crystal	symmetry	method	zero-frequency birefringence at the independent-particle level	n(0) (IPA)
Tc2O5F4	P-1	r2SCAN+rVV10 with independent particles and HSE06's gap, at long wavelengths	0.324	2.21
K4SeS	R-3m	r2SCAN with independent particles and HSE06's gap, at long wavelengths	0.001	1.78
InSn2F5	No. 2	r2SCAN with independent particles and HSE06's gap, at long wavelengths	0.113	1.89
α-BaCu2S2	-	r2SCAN+rVV10 with independent particles and HSE06's gap, at long wavelengths	0.180	2.72
Li2SiTe3	No. 36	r2SCAN+rVV10 with independent particles and r2SCAN+rVV10's gap, at long wavelengths	0.164	2.60
SnMoO3F2	P1	r2SCAN with independent particles and HSE06's gap, at long wavelengths	0.241	2.08
Zr2SnO5	P21/c	r2SCAN with independent particles and HSE06's gap, at long wavelengths	0.061	2.18
SrGaSnH	No. 156	r2SCAN with independent particles and G0W0's gap, at long wavelengths	0.675	3.56
potassium tin tribromide (KSnBr3)	No. 63	r2SCAN+rVV10 with independent particles and HSE06's gap, at long wavelengths	0.093	2.12
MgTeCl6	No. 162	r2SCAN+rVV10 with independent particles and G0W0's gap, at long wavelengths	0.048	1.86
InNbO3	No. 109	r2SCAN with independent particles and HSE06's gap, at long wavelengths	0.280	3.11
Zn3Mo4S8Cl6	No. 149	r2SCAN+rVV10 with independent particles and HSE06's gap, at long wavelengths	0.536	2.72